B32 LiZn
functional: r²SCAN
unit-cell volume: 226.4 Å³
number of formula units Z: 8

Y2Zn2Sn (space group Cmmm, #65)
functional: r²SCAN
unit-cell volume (10 atoms): 223.4 Å³

Ti5Ta (space group P2/m, #10)
functional: HSE06
unit-cell volume (Z = 1): 104.9 Å³

ordered Ti2In0.5Al0.5 (space group P-6m2, #187)
functional: SOGGA11
unit-cell volume: 110.6 Å³
number of atoms in the cell: 6

BaLuCuSe3 (space group Cmcm, #63)
functional: r²SCAN
unit-cell volume (24 atoms): 604.8 Å³

RbNpWO6 (space group Imma)
functional: r²SCAN
unit-cell volume (Z = 4): 620.3 Å³
volume per atom: 17.23 Å³

YFe2O4 (space group R-3m, #166)
functional: r²SCAN
unit-cell volume (hexagonal axes, Z = 3): 259.6 Å³

TbNiAs2 (space group P4/nmm, #129)
functional: PBE
unit-cell volume (Z = 2): 148.3 Å³

NbCo3 (space group P63mc, #186)
functional: PBE+D3
unit-cell volume (Z = 6): 287.0 Å³

PtPd2Cu (space group Cmmm)
functional: r²SCAN
unit-cell volume: 114.0 Å³
number of formula units Z: 2

ScB5As6 (space group Amm2, #38)
functional: LDA
unit-cell volume: 366.7 Å³
number of atoms in the cell: 24
volume per atom: 15.28 Å³

BaBe2(PO4)2 (space group P-3, #147)
functional: r²SCAN
unit-cell volume: 164.8 Å³
number of formula units Z: 1
volume per atom: 12.68 Å³

Tl3Pu2SnTe6 (space group C2/m, #12)
functional: r2SCAN+rVV10
unit-cell volume (24 atoms): 836.6 Å³

LiYTi2O6 (space group R3)
functional: r²SCAN
unit-cell volume (hexagonal axes, Z = 3): 327.6 Å³

Sc2C (space group P-3m1)
functional: HSE06
unit-cell volume: 53.87 Å³
number of atoms in the cell: 3

LaSCl (space group P4/nmm, #129)
functional: r²SCAN
unit-cell volume: 165.1 Å³
number of atoms in the cell: 6

Ca2Au3Bi (space group Pmm2, #25)
functional: r²SCAN
unit-cell volume: 145.4 Å³
number of atoms in the cell: 6
volume per atom: 24.24 Å³

LiAsI4 (space group C2/m, #12)
functional: PBEsol+D3
unit-cell volume (Z = 2): 378.6 Å³

RbBaAs (space group F-43m, #216)
functional: r²SCAN
unit-cell volume: 503.5 Å³
number of atoms in the cell: 12

Mn2TeO6 (space group P-31m, #162)
functional: PBE
unit-cell volume (9 atoms): 98.28 Å³
volume per atom: 10.92 Å³

Fe2VSn (space group Fm-3m, #225)
functional: B3LYP
unit-cell volume: 233.1 Å³
number of atoms in the cell: 16

AsPN2I4 (space group Cm)
functional: PET-MAD-S 1.6+D3(BJ) (machine-learned potential)
unit-cell volume: 549.2 Å³
number of formula units Z: 2

NbBe2H9 (space group P-6)
functional: r²SCAN
unit-cell volume (12 atoms): 103.1 Å³

L12 FePd3 (space group Pm-3m, #221)
functional: PBE+D3
unit-cell volume (Z = 1): 56.76 Å³

Zr4CN3 (space group R-3m, #166)
functional: HSE06
unit-cell volume (hexagonal axes, 24 atoms): 291.3 Å³

Ca6SnPbNF (space group F-43m, #216)
functional: LDA
unit-cell volume (Z = 4): 880.3 Å³

Na2VF6 (space group C2/m)
functional: PET-OMat-S (machine-learned potential)
unit-cell volume: 268.0 Å³
number of formula units Z: 2
volume per atom: 14.89 Å³

Nb3AsP2 (space group Fdd2)
functional: GAM
unit-cell volume: 746.3 Å³
number of formula units Z: 8
volume per atom: 15.55 Å³

SrAg3Al2 (space group P6/mmm)
functional: AM05
unit-cell volume: 120.9 Å³
number of atoms in the cell: 6

ordered Rb0.5K0.5GeH3 (space group Pm, #6)
functional: LDA
unit-cell volume (10 atoms): 154.3 Å³

BaLaSiGe (space group Cmc21, #36)
functional: PBEsol
unit-cell volume (16 atoms): 453.9 Å³

K4FeTe3 (space group P1, #1)
functional: HSE06
unit-cell volume (32 atoms): 1241 Å³